r2SCAN meta-GGA gives Al3 C5 Zr3 in P63/mmc, #194 a unit cell volume of 268.2 Å³, a number of atoms in the cell of 22 and a volume per atom of 12.19 Å³.